Calculated properties

monoclinic RbFe₂Cl₂F₅ (P2₁/m) / r2SCAN+rVV10 / volumetric mass density: 3.15 g/cm3 / signed distance to the hull of all other phases (positive above): 75 meV per atom / cohesive energy of the solid: 4.09 eV/atom
hexagonal ThIr₂Zn₃ (P6/mmm) / r2SCAN / volumetric mass density: 13.01 g/cm3 / cohesive energy of the solid: 4.62 eV/atom / electronic DOS g(E_F): 0.45 per eV per atom